Simulation summary

## Heusler TaCo2Ga
DFT-HSE06 results
unit cell volume: 209.0 Å³
number of atoms in the cell: 16

## ZrVNb2N4 [P3m1]
OFR2 results
cell volume V: 82.91 Å³
number of atoms in the cell: 8

## MoCr2Ge [P42/mmc]
DFT-r2SCAN results
unit cell volume: 111.0 Å³
number of atoms in the cell: 8

## Ba3TaTi2O9 [P-3m1]
DFT-HSE06 results
cell volume V: 194.8 Å³
number of formula units Z: 1

## ScTiCo4 [F-43m]
DFT-r2SCAN results
conventional cell volume: 297.7 Å³
number of atoms in the cell: 24

## In3GaTe2Se2 [R3m]
r²SCAN+rVV10 results
unit cell volume (hexagonal axes): 747.9 Å³
number of formula units Z: 3

## Mo3N [P6322]
DFT-PBEsol results
cell volume V: 103.2 Å³
number of atoms in the cell: 8

## CoSbSe [Pmn21]
r²SCAN+rVV10 results
unit cell volume: 110.0 Å³
number of atoms in the cell: 6
volume per atom: 18.34 Å³

## InGaAl2P4 [Amm2]
DFT-r2SCAN results
unit cell volume: 347.2 Å³
number of atoms in the cell: 16

## ZrPt2Si3 [Pmc21]
DFT-r2SCAN results
cell volume V: 195.6 Å³
number of formula units Z: 2
volume per atom: 16.30 Å³

## MgCd2S3 [P-3m1]
DFT-r2SCAN results
unit cell volume (Z = 1): 116.6 Å³
volume per atom: 19.44 Å³

## alpha-quartz silica
DFT-PBE results
unit-cell volume: 120.3 Å³
number of formula units Z: 3
volume per atom: 13.36 Å³